DFT results

Cs2Li2GeO4 (P-1, #2)
functional: DFT (r2SCAN)
shear modulus μ: 20 GPa
tensile modulus: 52 GPa

Li8SnO6 (R-3)
functional: r²SCAN shifted to the HSE06 gap
refractive index at 589 nm (E ⊥ c): 1.72
refractive index nc at 589 nm: 1.75

SrMg2N2 (P-3m1, #164)
functional: r²SCAN+rVV10
atomic volume: 14.2 Å^3/atom

Hf2Co3Ga4 (Fmmm)
functional: DFT (r2SCAN)
5d-projected electron count per Hf site in the occupied bands: 3.1
occupied Hf 5d band center relative to the Fermi level: -2.50 eV
3d-projected electron count per Co site in the occupied bands: 7.9
occupied Co 3d band center relative to the Fermi level: -1.87 eV
4s-projected electron count per Ga site in the occupied bands: 1.1
occupied Ga 4s band center relative to the Fermi level: -6.83 eV

YHfCo4 (F-43m, #216)
functional: DFT (r2SCAN)
R(450 nm): 60 %
R(550 nm): 61 %
R(633 nm): 62 %
R(650 nm): 61 %

(1 3 0) ZrTi2Ni surface (Cmcm, #63), spin-paired calculation
functional: DFT (r2SCAN)
E_surf: 2.19 J/m2

Ba2Mg15In2 (R-3m, #166)
functional: DFT (r2SCAN)
R(450 nm): 78 %
R(550 nm): 77 %
R(633 nm): 78 %
R(650 nm): 78 %

C6H6BFO2 (P2_1/c, #14), ε_biax = -1% in the (010) plane
functional: RS-DDH
theoretical minimum direct energy gap: 6.614 eV